Computed values

compound & space group & method & result \\
\hline
C2 N2 Pb1 S2 & C2/c & r²SCAN+rVV10 & electron density-of-states effective mass 1.9 m₀; electron effective density of states (Nc) at 300 K 6.4e+19 cm^-3; energy separation to the next conduction band 0.41 eV; effective mass of holes 0.75 m₀; density-of-states mass m$_{d}$* for holes 1.8 m₀; effective density of states for holes at T = 300 K 6.1e+19 cm^-3 \\
Li8TaNb7O24 & R3 & r2SCAN meta-GGA & electron density-of-states effective mass 8.2 m₀; electron effective density of states (Nc) at 300 K 5.9e+20 cm^-3; energy separation to the next conduction band 0.00 eV; effective mass of holes 4.9 m₀; density-of-states mass m$_{d}$* for holes 7.5 m₀; effective density of states for holes at T = 300 K 5.1e+20 cm^-3 \\
EuSnSbO6 & P312 & r2SCAN meta-GGA & electron density-of-states effective mass 7.6 m₀; electron effective density of states (Nc) at 300 K 5.3e+20 cm^-3; E(next same-spin CB) − E(lowest CB) 3.21 eV; energy of the opposite-spin conduction band minimum above the CBM 3.11 eV; effective mass of holes 5.0 m₀; density-of-states mass m$_{d}$* for holes 5.5 m₀ \\
Ba3 P2 & P-3m1 & r²SCAN+rVV10 & electron density-of-states effective mass 0.64 m₀; electron effective density of states (Nc) at 300 K 1.3e+19 cm^-3; energy separation to the next conduction band 1.68 eV; effective mass of holes 0.62 m₀; density-of-states mass m$_{d}$* for holes 0.78 m₀; effective density of states for holes at T = 300 K 1.7e+19 cm^-3 \\